DFT results

When V6RhGa (space group Pm-3) is calculated with DFT-r2SCAN, the free-carrier plasma frequency is 2.9 eV, the square root of the mean-square Fermi velocity is 0.21 ×10⁶ m/s, the D(E_F) including both spins is 0.93 per eV per atom, the electron-phonon coupling strength is 0.72, the transport e-ph coupling strength (λ_tr) is 0.70 and the λ_tr-weighted median phonon energy is 24 meV.
When Ga6PtLa (space group #123) is calculated with DFT-r2SCAN, the ħω_p,a is 5.2 eV and the plasma energy along the c axis is 3.7 eV.
When D03 Co3Fe is calculated with DFT-PBEsol, the ω_p for majority-spin electrons is 5.5 eV, the density of states at the Fermi energy in the majority spin channel is 0.15 per eV per atom, the electron-phonon coupling strength in the majority-spin channel is 0.12, the majority-spin transport electron-phonon coupling constant is 0.11, the minority-spin plasma energy is 4.4 eV and the minority-spin DOS at E_F is 1.20 per eV per atom.
When Ga2Nb3 (space group #127) is calculated with DFT-r2SCAN, the ħω_p,a is 3.1 eV and the plasma energy along the c axis is 4.7 eV.